Computed values

At the r2SCAN level, B4Ba2Ir2Rh3 in Fmmm shows a unscreened plasma energy of free electrons of 3.00 eV, a least unscreened plasma energy over polarisations of 2.64 eV, a lowest plasmon of 13.10 eV, a sunlight absorbed by an opaque piece of 52 %, a daylight through a 10 nm film of 29 % and a width of hyperbolic range of 0.00 eV.
At the r2SCAN level, LaPdZn2 in Cmcm shows a unscreened plasma energy of free electrons of 4.09 eV, a least unscreened plasma energy over polarisations of 3.13 eV, a lowest plasmon of 12.04 eV, a plasmonic quality −ε1/ε2 at 633 nm of 0.03, a sunlight absorbed by an opaque piece of 40 % and a daylight through a 10 nm film of 22 %.
At the r2SCAN level, MgPd2Tb2 in P4/mbm shows a unscreened plasma energy of free electrons of 3.85 eV, a least unscreened plasma energy over polarisations of 3.32 eV, a lowest plasmon of 11.17 eV, a plasmonic quality −ε1/ε2 at 633 nm of 0.41, a sunlight absorbed by an opaque piece of 38 % and a daylight through a 10 nm film of 33 %.
According to r2SCAN, Al10Cu2La in Fmmm has a unscreened plasma energy of free electrons of 6.04 eV, a least unscreened plasma energy over polarisations of 4.68 eV, a lowest plasmon of 14.83 eV, a plasmonic quality −ε1/ε2 at 633 nm of 0.81, a sunlight absorbed by an opaque piece of 21 % and a daylight through a 10 nm film of 13 %.
According to r2SCAN, CaCu2Al2 in I4/mmm has a unscreened plasma energy of free electrons of 6.62 eV, a least unscreened plasma energy over polarisations of 6.47 eV, a lowest plasmon of 12.62 eV, a plasmonic quality −ε1/ε2 at 633 nm of 1.3, a sunlight absorbed by an opaque piece of 25 % and a daylight through a 10 nm film of 40 %.
At the r2SCAN level, YAu2Zn4 in P42/mnm shows a unscreened plasma energy of free electrons of 4.76 eV, a least unscreened plasma energy over polarisations of 4.51 eV, a lowest plasmon of 12.47 eV, a plasmonic quality −ε1/ε2 at 633 nm of 0.42, a sunlight absorbed by an opaque piece of 32 % and a daylight through a 10 nm film of 21 %.
According to r2SCAN, Al2GaMg2 in Cmmm has a unscreened plasma energy of free electrons of 8.96 eV, a least unscreened plasma energy over polarisations of 8.47 eV, a lowest plasmon of 13.65 eV, a plasmonic quality −ε1/ε2 at 633 nm of 1.5, a sunlight absorbed by an opaque piece of 16 % and a daylight through a 10 nm film of 12 %.
At the r2SCAN level, GeN2Zr4 in Cmcm shows a unscreened plasma energy of free electrons of 3.03 eV, a least unscreened plasma energy over polarisations of 2.36 eV, a lowest plasmon of 17.62 eV, a plasmonic quality −ε1/ε2 at 633 nm of 0.05, a sunlight absorbed by an opaque piece of 44 % and a daylight through a 10 nm film of 29 %.